Q: What does r²SCAN with HSE06 band edges give for a S dopant on a Se site (SSe) in marcasite-type iron diselenide?
A: The unpaired electrons (charge +1) is 1 and the unpaired electrons (charge 0) is 0.00.

Q: What does r2SCAN meta-GGA give for Sc4NbN5 (I4/m)?
A: The bulk modulus is 237 GPa.

Task: estimate the HSE06 hybrid DFT result for BaRuPF (P4/nmm, #129).
Answer: calculated band gap 0.0 eV

Q: What does r2SCAN meta-GGA give for La₄Pd₂Ga₅ (P2/m, #10)?
A: The reflectance (450 nm) is 49 %, the reflectance (550 nm) is 57 %, the reflectance (633 nm) is 61 % and the reflectance (650 nm) is 61 %.